Calculated properties

compound & space group & method & result \\
\hline
ScIr3B2 & P6/mmm, no. 191 & r2SCAN & energy above the convex hull 57 meV per atom; atomisation energy per atom 6.98 eV atom⁻¹; DOS at the Fermi level 0.15 per eV per atom; bare Sommerfeld coefficient 2.10 mJ/(mol K²); ρ_calc 13.85 g/cc; energy of formation including the spin-orbit interaction -0.667 eV atom⁻¹ \\
Rb2TlPa3Se8 & Cm & r2SCAN+rVV10 & energy above the convex hull 105 meV per atom; atomisation energy per atom 4.72 eV atom⁻¹; DOS at the Fermi level 0.34 per eV per atom; bare Sommerfeld coefficient 11.2 mJ/(mol K²); ρ_calc 5.77 g/cc; energy of formation including the spin-orbit interaction -1.419 eV atom⁻¹ \\
CoPtZnGa & F-43m & r2SCAN & energy above the convex hull 30 meV per atom; atomisation energy per atom 4.08 eV atom⁻¹; DOS at the Fermi level 0.21 per eV per atom; bare Sommerfeld coefficient 2.00 mJ/(mol K²); ρ_calc 12.11 g/cc; energy of formation including the spin-orbit interaction -0.385 eV atom⁻¹ \\
NiZn3 & Pm-3m & r2SCAN & energy above the convex hull 43 meV per atom; atomisation energy per atom 2.43 eV atom⁻¹; DOS at the Fermi level 0.34 per eV per atom; bare Sommerfeld coefficient 3.24 mJ/(mol K²); ρ_calc 8.42 g/cc \\
Ba5Se4Br & Immm, no. 71 & r2SCAN+rVV10 & energy above the convex hull 9 meV per atom; atomisation energy per atom 4.65 eV atom⁻¹; DOS at the Fermi level 0.26 per eV per atom; bare Sommerfeld coefficient 6.1 mJ/(mol K²); ρ_calc 5.03 g/cc \\
CuAmBr6 & C2/m, no. 12 & r2SCAN+U+rVV10 & energy above the convex hull 99 meV per atom; DOS at the Fermi level 0.18 per eV per atom; bare Sommerfeld coefficient 3.44 mJ/(mol K²); ρ_calc 5.42 g/cc; energy of formation including the spin-orbit interaction -1.023 eV atom⁻¹ \\
Sc4Co2CuGa & R-3m & r2SCAN & energy above the convex hull 29 meV per atom; atomisation energy per atom 4.42 eV atom⁻¹; DOS at the Fermi level 0.45 per eV per atom; bare Sommerfeld coefficient 8.40 mJ/(mol K²); ρ_calc 5.31 g/cc \\
Ca3Zn3Al & Cmcm, no. 63 & r2SCAN & energy above the convex hull 2 meV per atom; atomisation energy per atom 2.34 eV atom⁻¹; DOS at the Fermi level 0.52 per eV per atom; bare Sommerfeld coefficient 8.47 mJ/(mol K²); ρ_calc 3.43 g/cc \\
Mg2Ti & P-3m1, no. 164 & r2SCAN & energy above the convex hull 55 meV per atom; atomisation energy per atom 2.65 eV atom⁻¹; DOS at the Fermi level 0.53 per eV per atom; bare Sommerfeld coefficient 3.75 mJ/(mol K²); ρ_calc 2.62 g/cc \\
YAgIn3 & I4mm, no. 107 & r2SCAN & energy above the convex hull 116 meV per atom; atomisation energy per atom 3.14 eV atom⁻¹; DOS at the Fermi level 0.20 per eV per atom; bare Sommerfeld coefficient 2.40 mJ/(mol K²); ρ_calc 7.40 g/cc \\
HfZn12 & I4/mmm, no. 139 & r2SCAN & energy above the convex hull 0.0 meV per atom; atomisation energy per atom 1.95 eV atom⁻¹; DOS at the Fermi level 0.24 per eV per atom; bare Sommerfeld coefficient 7.3 mJ/(mol K²); ρ_calc 8.50 g/cc; energy of formation including the spin-orbit interaction -0.105 eV atom⁻¹ \\
Ag2Au & C2/m, no. 12 & r2SCAN & energy above the convex hull 19 meV per atom; atomisation energy per atom 3.10 eV atom⁻¹; DOS at the Fermi level 0.26 per eV per atom; bare Sommerfeld coefficient 1.83 mJ/(mol K²); ρ_calc 13.14 g/cc; energy of formation including the spin-orbit interaction -0.045 eV atom⁻¹ \\
BaIrSb & P2_13, no. 198 & r2SCAN+rVV10 & energy above the convex hull 83 meV per atom; atomisation energy per atom 4.96 eV atom⁻¹; DOS at the Fermi level 0.23 per eV per atom; bare Sommerfeld coefficient 1.62 mJ/(mol K²); ρ_calc 8.65 g/cc; energy of formation including the spin-orbit interaction -0.729 eV atom⁻¹ \\
Ti2GaAl6 & C2/m, no. 12 & r2SCAN & energy above the convex hull 94 meV per atom; atomisation energy per atom 4.05 eV atom⁻¹; DOS at the Fermi level 0.34 per eV per atom; bare Sommerfeld coefficient 7.29 mJ/(mol K²); ρ_calc 3.81 g/cc \\
Zn3Sn & P-1 & r2SCAN & energy above the convex hull 78 meV per atom; atomisation energy per atom 1.84 eV atom⁻¹; DOS at the Fermi level 0.25 per eV per atom; bare Sommerfeld coefficient 2.32 mJ/(mol K²); ρ_calc 6.78 g/cc; energy of formation including the spin-orbit interaction 0.080 eV atom⁻¹ \\
BaSr2Ca5 & Pbam, no. 55 & r2SCAN & energy above the convex hull 21 meV per atom; atomisation energy per atom 1.99 eV atom⁻¹; DOS at the Fermi level 0.60 per eV per atom; bare Sommerfeld coefficient 11.36 mJ/(mol K²); ρ_calc 2.17 g/cc \\